Calculated properties

[r2SCAN+D3(BJ)] PSI (P3m1): cell volume (Z = 1) = 73.53 Å³
[DFT-r2SCAN] ZnPtSr (Pnma): volume of the conventional unit cell = 261.0 Å³, number of formula units Z = 4, volume per atom = 21.75 Å³